{"formula": "Na2SnO3", "sg": "C2/c, #15", "xc": "SevenNet-0 (machine-learned potential)", "unit cell volume [Å³]": 366.4, "number of atoms in the cell": 24}
{"formula": "Sr2CaNi3Si6", "sg": "C2/m", "xc": "r2SCAN", "unit cell volume (24 atoms) [Å³]": 442.8}
{"formula": "Sr2NbTiO6", "sg": "P4/mmm, #123", "xc": "PBE", "unit-cell volume [Å³]": 129.7, "number of atoms in the cell": 10, "volume per atom [Å³]": 12.97}
{"formula": "InAl2P2As", "sg": "P3m1, #156", "xc": "PBEsol", "unit cell volume [Å³]": 137.1, "number of atoms in the cell": 6}